{"compound": "NiTiO3", "space_group": "P1", "method": "r2SCAN+U", "B/G ratio": 2.19, "longitudinal sound velocity [km s⁻¹]": 7.98, "sound velocity vT (shear mode) [km s⁻¹]": 4.25, "mean sound velocity vm [km s⁻¹]": 4.75, "θD [K]": 654, "glass limit of κ_lat [W m-1 K-1]": 2.0}
{"compound": "MnS4V", "space_group": "P2/m", "method": "r2SCAN+rVV10", "remark": "metallic, and in good metals electrons carry most of the heat", "B/G ratio": 1.65, "longitudinal sound velocity [km s⁻¹]": 4.61, "sound velocity vT (shear mode) [km s⁻¹]": 2.67, "mean sound velocity vm [km s⁻¹]": 2.96, "θD [K]": 337, "glass limit of κ_lat [W m-1 K-1]": 0.81}
{"compound": "Ba2MoO6Sc", "space_group": "P42/mnm", "method": "r2SCAN+U", "B/G ratio": 1.70, "longitudinal sound velocity [km s⁻¹]": 6.76, "sound velocity vT (shear mode) [km s⁻¹]": 3.88, "mean sound velocity vm [km s⁻¹]": 4.31, "θD [K]": 535, "glass limit of κ_lat [W m-1 K-1]": 1.4}
{"compound": "Mn2CoGe", "space_group": "Imm2", "method": "DFT-r2SCAN", "remark": "metallic, and in good metals electrons carry most of the heat", "B/G ratio": 2.64, "longitudinal sound velocity [km s⁻¹]": 4.74, "sound velocity vT (shear mode) [km s⁻¹]": 2.38, "mean sound velocity vm [km s⁻¹]": 2.67, "θD [K]": 337, "glass limit of κ_lat [W m-1 K-1]": 0.95}
{"compound": "CuIn2Rh4Sc", "space_group": "P4/mmm", "method": "DFT-r2SCAN", "remark": "metallic, and in good metals electrons carry most of the heat", "B/G ratio": 2.46, "longitudinal sound velocity [km s⁻¹]": 5.18, "sound velocity vT (shear mode) [km s⁻¹]": 2.66, "mean sound velocity vm [km s⁻¹]": 2.98, "θD [K]": 356, "glass limit of κ_lat [W m-1 K-1]": 0.94}
{"compound": "K2CuTaS4", "space_group": "Fddd", "method": "r2SCAN+rVV10", "B/G ratio": 2.08, "longitudinal sound velocity [km s⁻¹]": 3.34, "sound velocity vT (shear mode) [km s⁻¹]": 1.81, "mean sound velocity vm [km s⁻¹]": 2.02, "θD [K]": 204, "glass limit of κ_lat [W m-1 K-1]": 0.45}
{"compound": "FeGe2O4", "space_group": "Imma", "method": "r2SCAN+U", "B/G ratio": 2.72, "longitudinal sound velocity [km s⁻¹]": 6.25, "sound velocity vT (shear mode) [km s⁻¹]": 3.11, "mean sound velocity vm [km s⁻¹]": 3.49, "θD [K]": 455, "glass limit of κ_lat [W m-1 K-1]": 1.3}
{"compound": "C2STeY4", "space_group": "P-6m2", "method": "DFT-r2SCAN", "remark": "metallic, and in good metals electrons carry most of the heat", "B/G ratio": 1.51, "longitudinal sound velocity [km s⁻¹]": 5.91, "sound velocity vT (shear mode) [km s⁻¹]": 3.50, "mean sound velocity vm [km s⁻¹]": 3.88, "θD [K]": 420, "glass limit of κ_lat [W m-1 K-1]": 0.95}
{"compound": "Zr5BN4", "space_group": "I4/m", "method": "DFT-r2SCAN", "remark": "metallic, and in good metals electrons carry most of the heat", "B/G ratio": 1.46, "longitudinal sound velocity [km s⁻¹]": 8.13, "sound velocity vT (shear mode) [km s⁻¹]": 4.87, "mean sound velocity vm [km s⁻¹]": 5.39, "θD [K]": 690, "glass limit of κ_lat [W m-1 K-1]": 1.8}
{"compound": "MnNiRuSi", "space_group": "F-43m", "method": "DFT-r2SCAN", "remark": "metallic, and in good metals electrons carry most of the heat", "B/G ratio": 2.41, "longitudinal sound velocity [km s⁻¹]": 6.45, "sound velocity vT (shear mode) [km s⁻¹]": 3.33, "mean sound velocity vm [km s⁻¹]": 3.73, "θD [K]": 481, "glass limit of κ_lat [W m-1 K-1]": 1.4}
{"compound": "antifluorite K2O", "space_group": "Fm-3m", "method": "DFT-r2SCAN", "B/G ratio": 2.19, "longitudinal sound velocity [km s⁻¹]": 4.64, "sound velocity vT (shear mode) [km s⁻¹]": 2.47, "mean sound velocity vm [km s⁻¹]": 2.76, "θD [K]": 296, "glass limit of κ_lat [W m-1 K-1]": 0.69}
{"compound": "A-type O5SiTm2", "method": "DFT-r2SCAN", "B/G ratio": 2.26, "longitudinal sound velocity [km s⁻¹]": 4.91, "sound velocity vT (shear mode) [km s⁻¹]": 2.59, "mean sound velocity vm [km s⁻¹]": 2.90, "θD [K]": 376, "glass limit of κ_lat [W m-1 K-1]": 1.1}
{"compound": "AuKO8S2", "space_group": "C2/c", "method": "DFT-r2SCAN", "B/G ratio": 1.74, "longitudinal sound velocity [km s⁻¹]": 3.24, "sound velocity vT (shear mode) [km s⁻¹]": 1.85, "mean sound velocity vm [km s⁻¹]": 2.05, "θD [K]": 253, "glass limit of κ_lat [W m-1 K-1]": 0.66}
{"compound": "InHfTaO6", "space_group": "P-31c", "method": "DFT-r2SCAN", "B/G ratio": 2.13, "longitudinal sound velocity [km s⁻¹]": 5.83, "sound velocity vT (shear mode) [km s⁻¹]": 3.13, "mean sound velocity vm [km s⁻¹]": 3.50, "θD [K]": 451, "glass limit of κ_lat [W m-1 K-1]": 1.3}
{"compound": "Sr4Bi6O19", "space_group": "I23", "method": "DFT-r2SCAN", "B/G ratio": 1.76, "longitudinal sound velocity [km s⁻¹]": 3.72, "sound velocity vT (shear mode) [km s⁻¹]": 2.12, "mean sound velocity vm [km s⁻¹]": 2.35, "θD [K]": 279, "glass limit of κ_lat [W m-1 K-1]": 0.70}
{"compound": "Ag2S2Sr", "space_group": "P-3m1", "method": "DFT-r2SCAN", "B/G ratio": 2.38, "longitudinal sound velocity [km s⁻¹]": 4.15, "sound velocity vT (shear mode) [km s⁻¹]": 2.16, "mean sound velocity vm [km s⁻¹]": 2.41, "θD [K]": 255, "glass limit of κ_lat [W m-1 K-1]": 0.59}